Simulation summary

Q: What does DFT-r2SCAN give for rhombohedral HfZrCN (R3m)?
A: The heat of formation is -1.55 eV per atom.

Task: estimate the DFT-HSE06 result for orthorhombic CsNbWTe₄ (Pbcm).
Answer: heat of formation -0.57 eV per atom

Task: estimate the r2SCAN+rVV10 result for YRe2SiC (Cmcm).
Answer: heat of formation -0.54 eV per atom

Task: estimate the DFT-r2SCAN result for tetragonal Hf₂Pd₂Cu₂InAl (P4̄m2).
Answer: heat of formation -0.54 eV per atom